Simulation summary

With r²SCAN+U, we obtain for FeCl2 (C2/m) (remark: the magnetic order is undecided) a total magnetic moment of 0.00 μB per formula unit.
Calculations on Ti₃SbH₂ (P4₂/mmc) with DFT (PBE) yield a total magnetic moment of 0.00 μB per formula unit.
With DFT (r2SCAN), we obtain for lanthanum germanide (LaGe) (Cmcm) a total magnetic moment of 0.00 μB per formula unit.
Calculations on lead cerium palladium sulfide (PbCePdS₃) (P2₁/m) with DFT (r2SCAN) yield a total magnetic moment of 0.00 μB per formula unit.
Calculations on U₂Ir₂In intermetallic (P4/mbm) with DFT (r2SCAN) (remark: other calculations of this phase find no net moment) yield a total magnetic moment of 3.83 μB per formula unit.
With r²SCANh, we obtain for perovskite LuLaO₃ a total magnetic moment of 0.00 μB per formula unit.
With DFT (r2SCAN), we obtain for lanthanum vanadium oxide (La₃VO₆) (Cmc2₁) a total magnetic moment of 2.0 μB per formula unit.
Calculations on HfV₂ intermetallic (I4₁/amd) with DFT (r2SCAN) yield a total magnetic moment of 0.00 μB per formula unit.
With DFT (r2SCAN), we obtain for sodium indium oxide (NaInO₂) (R-3m) a total magnetic moment of 0.00 μB per formula unit.
With DFT (PBEsol), we obtain for MnFe₅Pd₂ intermetallic (I4/mmm) (remark: another spin order may be lower) a total magnetic moment of 17.32 μB per formula unit.
With rev-vdW-DF2, we obtain for tetragonal CsO₂ (I4/mmm) a total magnetic moment of 1.00 μB per formula unit.
Calculations on CrInF6 (R-3) with hybrid DFT (HSE06) yield a total magnetic moment of 3.00 μB per formula unit.